Calculated properties

compound & space group & method & net moment [μB/formula unit] \\
\hline
BaAc$_2$Si$_2$O$_8$ & R$\bar{3}$m & r²SCAN & 0.00 \\